Calculated properties

We ran DFT (PBE) on tetragonal Co$_6$NbTi (No. 123) and found that its unit cell volume (Z = 1) is 94.85 Å³ and its volume per atom is 11.86 Å³.
When orthorhombic ZnMgO$_2$ (No. 59) is calculated with r2SCAN meta-GGA, the volume of the conventional unit cell is 76.01 Å³ and the number of formula units Z is 2.
When tetragonal Ag$_2$PtSc (No. 123) is calculated with DFT (PBEsol), the unit cell volume (Z = 1) is 67.58 Å³.
We ran LAK on NiPS3 (C2/m) and found that its unit cell volume is 399.6 Å³ and its number of atoms in the cell is 20.
We ran DFT (PBEsol) on tetragonal PbPt$_5$Ge (No. 123) and found that its cell volume is 116.3 Å³, its number of atoms in the cell is 7 and its volume per atom is 16.61 Å³.
When monoclinic C$_4$H$_{16}$Cl$_4$FeN$_2$ (No. 14) is calculated with r2SCAN+D3(BJ), the unit-cell volume is 1203 Å³ and the number of atoms in the cell is 108.
When rhombohedral TiAl$_2$SrO$_6$ (No. 155) is calculated with DFT (PBEsol), the volume of the unit cell (hexagonal axes) is 303.1 Å³, the number of formula units Z is 3 and the volume per atom is 10.10 Å³.
When hexagonal Mg$_5$Eu (No. 191) is calculated with DFT (PBEsol), the unit-cell volume is 157.7 Å³, the number of atoms in the cell is 6 and the volume per atom is 26.28 Å³.
When cubic ZnYb$_2$Se$_4$ (No. 227) is calculated with r2SCAN+rVV10, the unit-cell volume (Z = 8) is 1440 Å³ and the volume per atom is 25.71 Å³.
When orthorhombic Ga$_5$N$_3$O$_3$ (No. 25) is calculated with vdW-DF-cx, the cell volume (11 atoms) is 138.0 Å³.
When Ag2SnSTe2 (P3m1) is calculated with MACE-MPA-0 (machine-learned potential), the cell volume V is 149.4 Å³ and the number of formula units Z is 1.
When orthorhombic GaInFeMn (No. 47) is calculated with optB88-vdW, the unit cell volume (4 atoms) is 59.71 Å³ and the volume per atom is 14.93 Å³.